Computed values

1. GdGaO$_{3}$ (gadolinium orthogallate) in C2/m, monoclinic: GGA-PBEsol unit-cell volume (Z = 4) 271.2 Å³
2. TlGaF4 in I4/mcm: r²SCAN unit cell volume (24 atoms) 352.8 Å³
3. CaNiIn6 in P4/mmm: r²SCAN unit cell volume (Z = 1) 194.1 Å³
4. Sr$_{3}$MnS$_{5}$ in P6$_{3}$/m, hexagonal: r²SCAN conventional cell volume (Z = 2) 410.0 Å³, volume per atom 22.78 Å³
5. MoC (molybdenum monocarbide) in Cmcm, orthorhombic: DFT-LDA cell volume (8 atoms) 84.33 Å³
6. ThCu2Ga2 in P4/nmm: r²SCAN volume of the unit cell (10 atoms) 176.3 Å³
7. Ge$_{4}$S$_{6}$TeSe in Pm, monoclinic: PBE+D3(BJ) unit cell volume 250.4 Å³, number of atoms in the cell 12
8. Co$_{3}$Cu in I4/mmm, tetragonal: GGA-PBEsol unit cell volume (8 atoms) 85.01 Å³, volume per atom 10.63 Å³
9. SnMoSe4 in Cm: r²SCAN+rVV10 cell volume (Z = 2) 280.4 Å³
10. RbKNaP in F-43m, cubic: DFT-LDA volume of the unit cell (Z = 4) 414.2 Å³
11. NaBO$_{2}$ (sodium metaborate) in Cmc2$_{1}$, orthorhombic: DFT-LDA (remark: doubtful: it relaxed to a cell whose proportions differ from the given one's by over 8%) cell volume V (16 atoms) 190.7 Å³, volume per atom 11.92 Å³
12. rutile vanadium dioxide in P4$_{2}$/mnm, tetragonal: MACE-MPA-0 (machine-learned potential) volume of the conventional unit cell 62.05 Å³, number of atoms in the cell 6
13. PtAg$_{2}$NiSi$_{4}$ in Pm, monoclinic: GGA-PBE conventional cell volume (Z = 1) 134.3 Å³
14. BaFe$_{2}$SnO$_{6}$ in P4/mmm, tetragonal: GGA-PBE conventional cell volume (10 atoms) 118.6 Å³, volume per atom 11.86 Å³
15. Hf$_{3}$Ga$_{2}$ in P4/mbm, tetragonal: r²SCAN cell volume V 191.1 Å³, number of formula units Z 2
16. orthorhombic Cs₂SrCdBiAs in Pmc2₁: r²SCAN+rVV10 cell volume V (Z = 2) 426.5 Å³
17. ZrSi2 in Cmcm: OFR2 unit cell volume (Z = 4) 198.7 Å³
18. ScCuZn in Cmcm: PET-OMat-S (machine-learned potential) unit cell volume (12 atoms) 196.7 Å³
19. ZnTiO3 in Cmc21: r²SCAN unit cell volume (20 atoms) 210.9 Å³
20. Mg$_{2}$Pt$_{2}$Al$_{3}$ in C2/m, monoclinic: r²SCAN cell volume V (14 atoms) 240.0 Å³, volume per atom 17.14 Å³
21. TbOF in P4/nmm, tetragonal: r²SCAN cell volume V (Z = 2) 71.49 Å³, volume per atom 11.91 Å³
22. SrMg$_{5}$ in P6/mmm, hexagonal: r²SCAN cell volume V 167.1 Å³, number of atoms in the cell 6, volume per atom 27.86 Å³
23. CaMn$_{2}$GeN$_{4}$ in Pc, monoclinic: r²SCAN unit-cell volume 724.5 Å³, number of atoms in the cell 64
24. CaPb$_{2}$SnTe$_{3}$S in Pm, monoclinic: GGA-PBEsol unit cell volume 245.5 Å³, number of atoms in the cell 8
25. VW$_{3}$Mo$_{2}$ in Cmmm, orthorhombic: r²SCAN conventional cell volume (24 atoms) 369.1 Å³
26. CaNbN2 in R-3m: r²SCAN unit cell volume (hexagonal axes) 145.2 Å³, number of atoms in the cell 12
27. PdAuSn$_{8}$ in C222, orthorhombic: PET-MAD-S 1.6 (machine-learned potential) cell volume V (Z = 2) 497.7 Å³, volume per atom 24.88 Å³
28. Nb$_{2}$O$_{5}$ (niobium pentoxide) in C2/m, monoclinic: GGA-PBEsol (remark: doubtful: a label or description may not fit the structure that was computed) unit cell volume 245.5 Å³, number of formula units Z 2
29. CdV$_{2}$O$_{6}$ (cadmium metavanadate) in C2/m, monoclinic: PBE0 unit cell volume (18 atoms) 259.2 Å³
30. RbMg4YAs4 in P2/m: GGA-PBEsol cell volume V 241.6 Å³, number of formula units Z 1, volume per atom 24.16 Å³
31. Mg$_{2}$Ni$_{2}$H$_{3}$ in Cmmm, orthorhombic: GGA-PBEsol cell volume (14 atoms) 122.1 Å³, volume per atom 8.720 Å³
32. HgZnSe$_{2}$ in P6$_{3}$mc, hexagonal: PET-OMat-S (machine-learned potential) unit cell volume 216.7 Å³, number of formula units Z 2